According to HSE06+SOC, holes in Ba4Te2SeS [P2/m] has a maximum PF/τ at 300 K of 4.6 ×10¹⁰ W/(m K² s), a maximum PF/τ at 600 K of 15 ×10¹⁰ W/(m K² s) and a maximum PF/τ at 900 K of 26 ×10¹⁰ W/(m K² s). At the LDA level, α-sodium cobalt oxide shows a V/N of 9.0 Å3/atom. According to HSE06, Cs2SiS3 [C2/m] has a calculated direct band gap of 4.08 eV. At the r2SCAN level, KP4N7 [Pnma] shows a wavenumber of the most intense infrared band of 1185 1/cm, an IR intensity of the most intense mode of 3673 km/mol, an IR intensity summed over all modes of 17266 km/mol and a highest infrared-active longitudinal optical mode frequency of 1360 1/cm.